Calculated properties

Task: estimate the r²SCAN result for SnNa3RbO4 (I4_1/a).
Answer: electron density-of-states effective mass 0.43 m0, effective DOS Nc (T = 300 K) 7e+18 cm⁻³, gap to the next-higher conduction band 1.40 eV, density of states effective mass of holes 25 m0, Nv at room temperature 3.1e+21 cm⁻³ and energy spacing of the two uppermost valence bands 0.00 eV

Q: What does r2SCAN+rVV10 give for AgTl2LiS4 (I-4)?
A: The electron density-of-states effective mass is 0.15 m0, the effective DOS Nc (T = 300 K) is 1.4e+18 cm⁻³, the gap to the next-higher conduction band is 1.84 eV, the hole effective mass is 0.99 m0, the density of states effective mass of holes is 2.2 m0 and the Nv at room temperature is 8.4e+19 cm⁻³.